DFT results

| formula | symmetry | functional | anisotropic Eliashberg Tc [K] |
|---|---|---|---|
| V₂TiC₃ | C2/m | anisotropic Eliashberg theory in PBEsol | 6.9 |